With r2SCAN meta-GGA, we obtain for Ba14GdKO40Sc16 (Pm) (remark: the magnetic order is undecided) a total spin moment of 7.00 μB/formula unit.